Simulation summary

Formula & Symmetry & Method & DOS(EF) [per eV per atom] \\
\hline
U3NiRu2Al3 & #189 & DFT (r2SCAN) & 0.41 \\
CeScGe & #139 & DFT (r2SCAN) & 0.79 \\
Ta4GeC2As & #187 & DFT (r2SCAN) & 0.23 \\
CaRuSi3 & #107 & DFT (r2SCAN) & 0.39 \\
Ca2Ir4GaGe3 & #115 & DFT (r2SCAN) & 0.39 \\
Y3CoSn2 & Pnma & DFT (r2SCAN) & 0.53 \\
La4SiPTe2 & P2/m & r2SCAN+rVV10 & 0.32 \\
ZrCoNi4 & #216 & DFT (r2SCAN) & 0.62 \\
LaFeAl5 & P4/mmm & DFT (r2SCAN) & 0.26 \\
CeNi9Ge4 & #140 & DFT (r2SCAN) & 0.87 \\
Li6Ir2Ga & #166 & DFT (r2SCAN) & 0.33 \\
HoAuIn & P-62m & DFT (r2SCAN) & 0.32 \\
CrGeSe4 & #12 & r2SCAN+rVV10 & 0.43 \\
Sc3Zr2Zn & #123 & DFT (r2SCAN) & 0.83 \\
Ti5Ir3 & #193 & DFT (r2SCAN) & 1.08 \\
YHfAl4 & #216 & DFT (r2SCAN) & 0.27 \\
BiFe6O2(PO4)6 & #6 & r2SCAN+U & 0.17 \\
YSc2Ga2 & P4/mbm & DFT (r2SCAN) & 0.43 \\
HfZr2Zn & #123 & DFT (r2SCAN) & 1.04 \\
CaMg2Al & #63 & DFT (r2SCAN) & 0.45 \\
NbPd5Pt6 & #71 & DFT (r2SCAN) & 1.11 \\
CaPdZn3 & #63 & DFT (r2SCAN) & 0.48 \\
Ti3MnRh2Ga3 & #189 & DFT (r2SCAN) & 0.49 \\
Ca2Rh3Si & #166 & DFT (r2SCAN) & 0.43 \\